- IrNi5 (Cm): r2SCAN meta-GGA closest Ni–Ni contact distance 2.45 Å, nearest-neighbour bond length d(Ni–Ir) 2.51 Å
- C5H8BrIN2OS (P-1): r2SCAN+rVV10 nearest-neighbour bond length d(H–Br) 2.59 Å
- Sr2MnZrO6 (Fm-3m): r2SCAN+U nearest-neighbour bond length d(Mn–O) 1.90 Å, nearest-neighbour bond length d(Zr–O) 2.06 Å, nearest-neighbour bond length d(Sr–O) 2.80 Å
- U2Ag2RbS6 (P-1): r2SCAN+rVV10 nearest-neighbour bond length d(Ag–S) 2.47 Å, nearest-neighbour bond length d(U–S) 2.65 Å, nearest-neighbour bond length d(Rb–S) 3.13 Å